DFT results

formula & symmetry & functional & result \\
\hline
ZrRh & Cmmm, #65 & PET-MAD-S 1.6 (machine-learned potential) & conventional cell volume (Z = 4) 142.4 Å³ \\
LaTi2Al20 & Fd-3m & AM05 & volume of the unit cell 3126 Å³; number of atoms in the cell 184; volume per atom 16.99 Å³ \\
AlBa$_{2}$NbO$_{6}$ & P4/mmm, #123 & MACE-MPA-0 (machine-learned potential) & conventional cell volume (Z = 1) 134.2 Å³ \\
ordered CdSe$_{0.5}$Te$_{0.5}$ & P3m1, #156 & PET-OMAD-S (machine-learned potential) & unit cell volume (4 atoms) 124.5 Å³ \\
HoPt4 & I4/m & r²SCAN & unit cell volume (Z = 2) 169.6 Å³ \\
RbCrSe$_{2}$ & R3m, #160 & PET-OMat-S (machine-learned potential) & unit-cell volume (hexagonal axes, Z = 3) 304.1 Å³; volume per atom 25.34 Å³ \\
ordered Hf$_{0.5}$Ti$_{0.5}$Sb$_{0.5}$P$_{0.5}$ & P6$_{3}$mc, #186 & r²SCAN & unit cell volume (8 atoms) 154.3 Å³ \\
GaAlSTeSe & P1 & rSCAN & unit-cell volume 535.0 Å³; number of formula units Z 4; volume per atom 26.75 Å³ \\
MgO2 & I41/amd & GGA-PBE & unit cell volume (12 atoms) 153.1 Å³ \\
Tl$_{5}$CuO$_{2}$Te & P4/mmm, #123 & SevenNet-0 (machine-learned potential) & volume of the unit cell (9 atoms) 258.7 Å³ \\
Ba$_{3}$Br$_{2}$Cl$_{4}$ & Amm2, #38 & r2SCAN+D3(BJ)-ATM & cell volume 560.7 Å³; number of atoms in the cell 18; volume per atom 31.15 Å³ \\
Sn$_{7}$S$_{2}$Se$_{2}$Te$_{3}$ & R$\bar{3}$m, #166 & r²SCAN & volume of the unit cell (hexagonal axes) 1194 Å³; number of formula units Z 3; volume per atom 28.42 Å³ \\